formula	space group	case	functional	isomer shift against EuF3 (Eu) [mm/s]	quadrupole coupling (Eu) [mm/s]	field gradient Vzz (Eu) [×10²¹ V/m²]	field gradient's asymmetry (Eu)
europium tantalum oxide EuTa2O6	Pnma, no. 62	Eu-151 Mossbauer data	r2SCAN	-11.3	17.18	13.7	0.01
barium europium manganese sulfide BaEuMnS3	Cmcm, no. 63	Eu-151 Mossbauer data	r2SCAN+rVV10	-9.3	3.63	2.89	0.21
EuPtIn4 intermetallic	Cmcm, no. 63	Eu-151 Mossbauer data	r2SCAN	-10.4	12.72	10.1	0.02
europium yttrium selenide EuY2Se4	Pnma, no. 62	Eu-151 Mossbauer data	r2SCAN+rVV10	-12.9	-2.74	-2.18	0.76
Eu(SCN)2	C2/c, no. 15	Eu-151 Mossbauer data	r2SCAN	-13.5	15.43	12.3	0.90